DFT results

Compound & Space group & Theory & Remark & Result \\
\hline
C11H9NO2 & P-1 & r2SCAN+rVV10 & - & volume of the conventional unit cell (Z = 2) 420.9 Å³; volume per atom 9.150 Å³ \\
VCuCd2 & P4/mmm & PBEsol & not the ground state & volume of the conventional unit cell (Z = 1) 65.77 Å³; volume per atom 16.44 Å³ \\
CdZnSeTe & Pmm2 & SOGGA & - & volume of the conventional unit cell 110.7 Å³; number of formula units Z 1; volume per atom 27.67 Å³ \\
ScLuAsTe & R3m, no. 160 & PBEsol & - & volume of the conventional unit cell (hexagonal axes) 278.3 Å³; number of formula units Z 3 \\